r2SCAN+U predicts that Fe2OHF5 (space group C2, No. 5) has a net magnetization of 0.0 Bohr magnetons per atom. DFT (PBEsol) predicts that the neutral Ba vacancy in Al4Ba (space group I4/mmm, No. 139) (supercell of 25 atoms, under barium-rich conditions) has a defect formation enthalpy ΔHf of 3.3 eV. DFT (PBEsol) predicts that ordered Sn0.5Ge0.5 (space group P-3m1, No. 164) has a speed of sound (shear waves, polycrystal) of 1.962 km s⁻¹ and a θD from elastic constants of 213.6 K. DFT (PBE) gives CaCAs2 (space group R-3m, No. 166) (remark: doubtful: it includes the strain energy of another functional's geometry) a formation enthalpy of 0.2 eV atom⁻¹. PBEsol with the coupling to phonons predicts that Bi2Pt3 (space group R-3m, No. 166) has a γ of 6.67 mJ/(mol K²). DFT (r2SCAN) predicts that CuTlInGa3 (space group P4/nmm) (no spin) has a ρ of 7.87 g/cc, a cohesive energy of the solid of 2.83 eV atom⁻¹ and a DOS(EF) of 0.317 per eV per atom. hybrid DFT (HSE06) predicts that BeNaP (space group C2/m, No. 12) has a high-frequency dielectric constant of 5.87, a frequency of the softest optical mode at the Brillouin-zone center of 53 cm⁻¹ and a highest phonon frequency at Γ with the non-analytical term correction of 749 cm⁻¹. DFT (r2SCAN) predicts that HfLi2N2 (space group P-3m1, No. 164) has a mode-averaged longitudinal polar-optical phonon energy of 72 meV, an ε∞ (polaron model input) of 6.43 and an ε_static (polaron model input) of 32.4. DFT (r2SCAN) gives Sn3Sr (space group Pm-3m, No. 221) an average volume per atom of 28 Å3/atom. DFT (r2SCAN) predicts that antiperovskite Sr3PbO (space group Pm-3m) has a ρ of 5.85 g/cc, an E_hull (compound itself excluded from the hull) of -46 meV atom⁻¹ and a cohesive energy of the solid of 3.88 eV atom⁻¹. DFT (PBE) gives AlB3O6 (space group C2/c, No. 15) a net magnetization of 0.0 Bohr magnetons per atom. r2SCAN+U gives FeMg2LiO4 (space group I4/mmm, No. 139) a ρ of 4.01 g/cc and an E_hull (compound itself excluded from the hull) of -1 meV atom⁻¹.